hexagonal GdScH₂Br₄ (P-6m2)
functional: r2SCAN+rVV10
electron occupation of the 4p subshell per bromine atom: 5.3
occupied Br 4p band center relative to the valence band maximum: -2.42 eV

La4Mn3RuSi4 (P-4m2)
functional: DFT (r2SCAN)
electron occupation of the 4d subshell per ruthenium atom: 7.4
centre of gravity of the occupied Ru 4d states with respect to the Fermi energy: -2.58 eV
electron occupation of the 3p subshell per silicon atom: 3.1
centre of gravity of the occupied Si 3p states with respect to the Fermi energy: -2.73 eV